Calculated properties

With r2SCAN, we obtain for Hf9W4Co [P63/mmc] a volume of the conventional unit cell (Z = 2) of 549.1 Å³.
With revTPSS, we obtain for the Pd-Ag-Sn compound PdAg₂Sn [Fm3̄m] a conventional cell volume of 276.7 Å³ and a number of atoms in the cell of 16.
With r²SCAN+rVV10, we obtain for NaGaTe₂ (sodium gallium telluride) [P3m1] a unit cell volume (4 atoms) of 124.8 Å³ and a volume per atom of 31.19 Å³.
With r2SCAN, we obtain for the Mg-Ga compound MgGa₄ [I4/mmm] a conventional cell volume (10 atoms) of 191.1 Å³.
With MS1, we obtain for Ag1 Au1 Ca1 Mg1 Zn1 [C222₁] a cell volume V of 423.9 Å³ and a number of formula units Z of 4.
With PBEsol, we obtain for Lu3ZnN [P4/mmm] a unit-cell volume of 92.73 Å³, a number of formula units Z of 1 and a volume per atom of 18.55 Å³.
Calculations on Sr₅Hg₇Ti₁₂O₃₆ (strontium mercury titanium oxide) [Imm2] with r2SCAN yield a cell volume of 1398 Å³ and a number of formula units Z of 2.
With r²SCAN+rVV10, we obtain for B2 Ge3 O6 [R3̄c] a volume of the conventional unit cell (hexagonal axes) of 869.2 Å³, a number of atoms in the cell of 66 and a volume per atom of 13.17 Å³.
Calculations on B2 RuAl [Pm-3m] with mBEEF yield a volume of the conventional unit cell (Z = 1) of 26.08 Å³.
With PET-OMAD-S+D3(BJ) (machine-learned potential), we obtain for CsRb2Au3Sb2 [R-3m] a cell volume V (hexagonal axes, Z = 3) of 716.1 Å³.
With r2SCAN, we obtain for Bi2ScInO6 [R3] a unit cell volume (hexagonal axes) of 424.2 Å³ and a number of atoms in the cell of 30.
With revPBE, we obtain for L10 PdPt [P4/mmm] a unit-cell volume (2 atoms) of 31.22 Å³.